With r²SCAN, we obtain for the cerium magnesium nitride CeMgN2 (space group Pnma) a shortest Mg–N distance of 2.14 angstrom and a shortest Ce–N distance of 2.36 angstrom.
Calculations on the magnesium vanadium oxide MgV4O8 (space group C2) with r²SCAN+U yield a volume of 11 A^3/atom.
Calculations on intermetallic La3PtAu3 (space group C2/m) with r²SCAN yield a La 5d orbital occupancy per atom of 2.1, an occupied La 5d band center relative to the Fermi level of -2.55 eV, a La 4f orbital occupancy per atom of 0.2, an occupied La 4f band center relative to the Fermi level of -2.49 eV, a Pt 5d orbital occupancy per atom of 9.0 and an occupied Pt 5d band center relative to the Fermi level of -3.33 eV.
With r²SCAN+rVV10, we obtain for C8HCsN4O2 (space group P-1) a computed minimum direct band gap of 1.80 eV.
Calculations on LaTiAsO2 (space group Cmcm) with r²SCAN + SOC (remark: The undoped crystal's own electrons and holes change the coefficient by 10 μV/K or more up to 10¹⁹ per cm³ at 300 K, up to 10²⁰ at 600 K and up to 10²⁰ at 900 K, and the second set's often at heavier doping and lower temperature too. Those values, of which some even have their sign reversed, hang on the overlap, and on giving electrons and holes the same relaxation time. r2SCAN can close a real gap. HSE06 gives these bands a gap of 0.04 eV) yield a ni(300 K) of 1.3e+19 cm^-3, a ni(600 K) of 2.9e+19 cm^-3 and a ni(900 K) of 5.7e+19 cm^-3.
With r²SCAN+rVV10, we obtain for the potassium gold arsenide K2AuAs (space group Cmcm) a b-axis hole mass mh,b of 1.6 m_e, a c-axis hole mass mh,c of 2.2 m_e and a hole effective mass along the a axis of 6.3 m_e.
With r²SCAN, we obtain for LaAgOS (space group P4bm) a shear modulus of 26.0 GPa, an E-modulus of 70.1 GPa, a Poisson coefficient of 0.35, a density of 6.44 g/cm3, a bulk modulus of elasticity of 73.6 GPa and an A^U of 2.3. Measurements on LaAgOS (P4/nmm) find a density of 6.3 g/cm³ (directly measured, not from X-ray cell, measured density).
With r²SCAN+rVV10, we obtain for P3N3Cl3F3 (space group Cmc21) a P 3p orbital occupancy per atom of 1.4, a phosphorus 3p band centre (filled states only, valence band top at zero) of -5.79 eV, a N 2p orbital occupancy per atom of 4.4, a nitrogen 2p band centre (filled states only, valence band top at zero) of -2.45 eV, a Cl 3p orbital occupancy per atom of 5.2 and a chlorine 3p band centre (filled states only, valence band top at zero) of -2.22 eV.
With r²SCAN, we obtain for YNb3(PO4)6 (space group R3) a Frohlich coupling strength for holes of 11.5 and a mean longitudinal optical phonon energy of 88 meV.
Calculations on the strontium yttrium titanium nitride SrY2TiN4 (space group Cmcm) with r²SCAN (remark: has imaginary modes) yield a largest imaginary phonon frequency of -11 cm-1, a maximum phonon frequency of 845 cm-1 and a highest Γ-point LO phonon wavenumber of 845 cm-1.
With r²SCAN, we obtain for the bismuth magnesium oxide Bi4MgO8 (space group P-1) a second-order elastic constant C45 of -7.1 GPa, a second-order elastic constant C46 of 6.5 GPa and a second-order elastic constant C56 of -0.5 GPa.
Calculations on intermetallic Mo2Zn2Al7 (space group C2/m) with r²SCAN yield an ε′(633 nm) of 16 and an imaginary part of the relative permittivity at 633 nm of 15.